First-principles data

NiIr₃O₆(100) in P2/m, No. 10, O-terminated, with 2 Ir beneath and, on the other side, O-terminated, with O and NiIr beneath
functional: r2SCAN
mean surface energy: 1.54 J/m²
mean tensile surface stress averaged over directions: 2.2 N/m

Pu2Os3Si in R-3m
functional: r2SCAN
sizes of spin moments (with spin-orbit coupling, Pu): 4.27 μB
sizes of spin moments (with spin-orbit coupling, Os): 0.56 μB
net spin moment (with spin-orbit coupling): 7.54 μB per formula unit